According to GGA-PBEsol, TaNb5InBi (Pmm2, No. 25) has a mass density of 10.87 g/cc, a formation energy with respect to competing phases of 50 meV atom⁻¹ and a DOS(E_F) of 1.45 per eV per atom.
According to r²SCAN, Ba2Sr8In (C2/m) has a mass density of 3.11 g/cc.
According to r2SCAN+rVV10, melt-quenched amorphous (Al2O3)0.439(ZrO2)0.432(SiO2)0.129 (remark: a learned potential made the glass) has a ρ of 3.881 g/cc, a Young modulus of 140.754 GPa, an avg. CN of cations of 5.005, an average bond length of 1.913 Å and an energy of formation of -3.323 eV per atom.
According to r2SCAN+rVV10, melt-quenched amorphous (Al2O3)0.69(La2O3)0.31 (remark: a learned potential made the glass) has a ρ of 4.32 g/cc.
According to r2SCAN+rVV10, LaSeS (P21/c) has a mass density of 5.70 g/cc, an atomization energy per atom of 5.47 eV per atom and a DOS(E_F) of 0.024 per eV per atom.
At the r2SCAN+rVV10 level, melt-quenched amorphous Al0.5Ba0.24Hf0.18La0.08O1.033N0.291 (remark: a learned potential made the glass) shows a ρ of 5.26 g/cc.
At the r²SCAN level, Ta5Nb2MoC8 (Pm, No. 6) shows a mass density of 11.71 g/cc, a nearest-neighbor distance averaged over all atoms of 2.236 Å, a lattice constant a of 6.061 Å, a unit-cell parameter b of 5.716 Å, a lattice parameter c of 6.061 Å and a β (conventional cell) of 120.0 °.
According to r²SCAN, Ag6MgGe2O6 (P-31m, No. 162) has a mass density of 7.76 g/cc, an atomization energy per atom of 4.11 eV per atom and a DOS(E_F) of 0.061 per eV per atom.
According to r²SCAN, MnCoIrSi (F-43m, No. 216) has a mass density of 10.93 g/cc, an atomization energy per atom of 5.23 eV per atom and a DOS(E_F) of 0.515 per eV per atom.
At the r²SCAN level, Pu2Pt2Sn (P4/mbm, No. 127) shows a mass density of 14.6 g/cc.
According to r²SCAN, LiLaRu2O6 (P4/mmm) has a mass density of 6.208 g/cc, a nearest-neighbor distance averaged over all atoms of 2.085 Å, a lattice constant a of 3.956 Å, a lattice parameter c of 7.589 Å and an avg. NN distance at the Li site (12 neighbors) of 2.841 Å.
According to r2SCAN+rVV10, MnBe2Sb (P3m1, No. 156) has a mass density of 5.06 g/cc, a formation energy with respect to competing phases of 196 meV atom⁻¹, an atomization energy per atom of 3.49 eV per atom and a DOS(E_F) of 0.26 per eV per atom.
Experiment gives Na2Ti3O7 (P21/m) a density of 3.507 g/cm³. At the GGA-PBEsol level, disodium trititanate (P2_1/m, No. 11) shows a mass density of 3.47 g/cc and a formation energy with respect to competing phases of 7 meV atom⁻¹.
According to r²SCAN, a-Fe85.4Hf1.4B13.2 (remark: a learned potential made the glass) has a ρ of 7.64 g/cc.
At the r²SCAN level, CaLaPd2Sb (Imm2, No. 44) shows a mass density of 7.26 g/cc, a formation energy with respect to competing phases of 56 meV atom⁻¹, an atomization energy per atom of 4.35 eV per atom and a DOS(E_F) of 0.16 per eV per atom.
According to r²SCAN, KSrPaZrO6 (P2_1, No. 4) has a mass density of 6.03 g/cc, a formation energy with respect to competing phases of 17 meV atom⁻¹ and an atomization energy per atom of 6.64 eV per atom.
At the r²SCAN level, Ba2BiSbO6 (R-3, No. 148) shows a mass density of 7.41 g/cc, a formation energy with respect to competing phases of -42 meV atom⁻¹ and an atomization energy per atom of 4.83 eV per atom.
At the r²SCAN level, Mg3AsClI2 (Pm) shows a mass density of 3.156 g/cc, a nearest-neighbor distance averaged over all atoms of 2.596 Å, a lattice constant a of 7.227 Å, a unit-cell parameter b of 4.363 Å, a lattice parameter c of 7.293 Å and a β (conventional cell) of 90.87 °.
According to r2SCAN+rVV10, vanadium(V) fluoride (Pnma, No. 62) has a mass density of 3.12 g/cc, a formation energy with respect to competing phases of -200 meV atom⁻¹ and an atomization energy per atom of 4.51 eV per atom.
According to r²SCAN, Sc2HfNiCu2Al3 (Imm2, No. 44) has a mass density of 6.143 g/cc, a nearest-neighbor distance averaged over all atoms of 2.573 Å, a lattice constant a of 7.060 Å, a unit-cell parameter b of 11.90 Å and a lattice parameter c of 6.886 Å.
In the lab, unstrained GaN (zincblende, F-43m) shows a density of 6.095 g/cm³. At the r²SCAN level, zinc-blende gallium mononitride (-1.6% biaxial strain in the (001) plane) shows a mass density of 6.171 g/cc, a nearest-neighbor distance averaged over all atoms of 1.942 Å, a minimum first-shell distance around Ga of 1.942 Å, a distance from Ga to its farthest first-shell neighbor of 1.942 Å and a lattice strain perpendicular to the (001) planes of 1.706 %.
According to r2SCAN+rVV10, melt-quenched amorphous Ge31Sb30Se34S5 (remark: a learned potential made the glass) has a ρ of 5.13 g/cc.
According to HSE06, SrCaOsH6 (F-43m, No. 216) has a mass density of 5.251 g/cc, a nearest-neighbor distance averaged over all atoms of 1.925 Å, a lattice constant a of 7.428 Å and an avg. NN distance at the Os site (6 neighbors) of 1.724 Å.
At the r2SCAN+rVV10 level, amorphous Hf41Si32Al27 oxide (remark: a learned potential made the glass) shows a ρ of 5.420 g/cc, a Young modulus of 110.316 GPa, an avg. CN of cations of 4.995, an average bond length of 1.907 Å and an energy of formation of -3.312 eV per atom.